Computed values

BiSeCl in Pnma | r2SCAN+rVV10 | density: 6.30 g/cm³ | energy above competing phases: 30 meV/atom | cohesive energy: 2.98 eV/atom
Tl3SrInTe3 in Fmm2 | r2SCAN+rVV10 | density: 7.60 g/cm³ | cohesive energy: 3.13 eV/atom
LiAuSn in Pnma | r²SCAN | density: 9.31 g/cm³ | energy above competing phases: 107 meV/atom | cohesive energy: 3.07 eV/atom | states at Fermi level: 0.31 per eV per atom
ScAl2N3 in Cmc21 | r²SCAN | density: 3.39 g/cm³ | energy above competing phases: 119 meV/atom | cohesive energy: 5.96 eV/atom